Simulation summary

r²SCAN with HSE06 band edges gives a film of manganese monosilicide on silicon (111), with Mg segregation (remark: this method failed its lab check) a Schottky barrier height for electrons of 0.32 eV and a Schottky barrier height for holes of 0.80 eV.
r2SCAN gives orthorhombic NiRh5Sc6 (Immm) a B0 of 144 GPa.
r²SCAN+rVV10 gives orthorhombic CoEr5Sb2 (Pnma) a formation energy per atom of -0.80 eV per atom.
HSE06 gives NiAs-type IrSn (at 1.5 GPa) a lowest zone-center optical phonon frequency (negative if imaginary) of 109.4 cm-1.
r2SCAN gives monoclinic LiO12Pu4 (C2/m) a DOS at the Fermi level (SOC included) of 0.16 per eV per atom.
r²SCAN+rVV10 gives Pm-3m NdZn (110)/P-3m1 GST (0001) a shortest distance across the interface of 2.70 angstrom and a potential step due to the interface dipole of -1.01 eV.
MACE-MPA-0 (machine-learned potential) predicts that tetragonal Ag2MgSiTe4 (I-42m) (biaxially strained by -2% in the (100) plane) (remark: without LO-TO splitting) has a top zone-centre optical mode of 318 cm-1.
r2SCAN predicts that orthorhombic Ca4F5N (Immm) has a frequency of the highest polar LO mode of 558 cm-1.